compound & space group & theory & result \\
\hline
tetragonal ordered CdSe$_{0.25}$Te$_{0.75}$ & P4/mmm & r²SCAN & unit cell volume 216.4 Å³; number of atoms in the cell 8 \\
tetragonal BaGa$_2$Bi$_2$ intermetallic & I4/mmm & r2SCAN+rVV10 & volume of the unit cell (10 atoms) 291.8 Å³; volume per atom 29.18 Å³ \\
hexagonal ZrVS$_2$Se$_2$ & P$\bar{6}$m2 & rVV10 & unit cell volume (6 atoms) 131.7 Å³ \\
orthorhombic CuSc$_3$O$_6$ (copper scandium oxide) & Ibca & r²SCAN & unit-cell volume 924.8 Å³; number of formula units Z 8 \\
Tl2BiSbS4 & Imma & r2SCAN+rVV10 & unit cell volume (Z = 4) 826.6 Å³; volume per atom 25.83 Å³ \\
tetragonal ordered MgTe$_{0.5}$S$_{0.5}$ & P$\bar{4}$m2 & vdW-DF2 & unit cell volume (4 atoms) 119.5 Å³ \\
orthorhombic Ti$_3$Sb (titanium antimonide) & Pmmn & r²SCAN & unit cell volume 142.6 Å³; number of formula units Z 2; volume per atom 17.83 Å³ \\
tetragonal TiMoRu$_3$Co$_3$ intermetallic & P$\bar{4}$m2 & r2SCAN+rVV10 & cell volume (Z = 1) 100.4 Å³ \\
monoclinic ordered GaSe$_{0.75}$S$_{0.25}$ & Cm & PET-OMAD-S+D3(BJ) (machine-learned potential) & cell volume (16 atoms) 354.8 Å³; volume per atom 22.18 Å³ \\
trigonal Bi$_7$Ru$_{16}$VO$_{48}$ (bismuth ruthenium vanadium oxide) & P$\bar{3}$1m & r²SCAN & unit cell volume (72 atoms) 887.0 Å³ \\
CsCl-type SiRu & - & GGA-PBE & cell volume 25.40 Å³; number of formula units Z 1 \\
rhombohedral ordered Cd$_{0.4}$Zn$_{0.6}$Se$_{0.6}$Te$_{0.4}$ & R3m & Stillinger-Weber (force field) & unit cell volume (hexagonal axes, 30 atoms) 803.7 Å³ \\